Calculations on orthorhombic Fe$_3$GaN (Cmcm) with HSE12s (remark: doubtful: it relaxed to a cell whose proportions differ from the given one's by over 8%) yield a unit cell volume of 262.4 Å³, a number of atoms in the cell of 20 and a volume per atom of 13.12 Å³.
Calculations on rhombohedral MgS$_2$ (R$\bar{3}$m) with SevenNet-l3i5 (machine-learned potential) yield a volume of the conventional unit cell (hexagonal axes, Z = 3) of 188.8 Å³ and a volume per atom of 20.98 Å³.
Calculations on orthorhombic CsCeMnO$_3$ (Cmcm) with r²SCAN+U yield a cell volume V of 488.4 Å³, a number of atoms in the cell of 24 and a volume per atom of 20.35 Å³.
Calculations on tetragonal Cd$_2$SSe (P4/mmm) with DFT-PBE yield a volume of the conventional unit cell (4 atoms) of 88.08 Å³.
Calculations on orthorhombic Hf$_3$MoZn$_2$ (Cmmm) with DFT-r2SCAN yield a volume of the unit cell of 433.2 Å³, a number of formula units Z of 4 and a volume per atom of 18.05 Å³.
With PET-OMat-S (machine-learned potential), we obtain for YbGeP2 (P3m1) (remark: doubtful: the cells may differ in a second way, such as a distortion that only some of them made, so their differences needn't come from the stated change) a cell volume (4 atoms) of 101.4 Å³ and a volume per atom of 25.35 Å³.
Calculations on cubic cesium hexaiodozirconate (Fm$\bar{3}$m) with r²SCAN+rVV10 yield a cell volume (36 atoms) of 1562 Å³.
Calculations on rock salt scandium mononitride (Fm$\bar{3}$m) with DFT-PBE yield a conventional cell volume of 91.84 Å³ and a number of formula units Z of 4.
With r²SCAN+rVV10, we obtain for tetragonal nickel monosulfide (P4/nmm) a unit-cell volume (4 atoms) of 64.60 Å³ and a volume per atom of 16.15 Å³.
With DFT (LDA), we obtain for trigonal PbGe$_7$ (P3m1) a unit-cell volume (Z = 1) of 197.1 Å³.
With DFT-r2SCAN, we obtain for tetragonal YPt$_3$P (P4mm) a volume of the conventional unit cell of 86.74 Å³ and a number of formula units Z of 1.
With MACE-MPA-0 (machine-learned potential), we obtain for rhombohedral Pd$_3$Te$_8$ (R$\bar{3}$) a conventional cell volume (hexagonal axes) of 879.2 Å³ and a number of atoms in the cell of 33.
Calculations on BaHg2F6 (P-31m) with DFT-r2SCAN yield a unit cell volume of 173.2 Å³ and a number of atoms in the cell of 9.
Calculations on monoclinic Ag$_2$ZnSnSe$_3$S (Cm) with DFT-PBEsol yield a volume of the unit cell of 395.4 Å³ and a number of formula units Z of 2.
With DFT-PBEsol, we obtain for tetragonal CaZnSb$_2$ (P4/nmm) a unit cell volume (8 atoms) of 196.1 Å³.
Calculations on tetragonal Ru$_2$CoNiAl$_4$ (P4/mmm) with DFT-r2SCAN yield a unit cell volume (8 atoms) of 99.76 Å³ and a volume per atom of 12.47 Å³.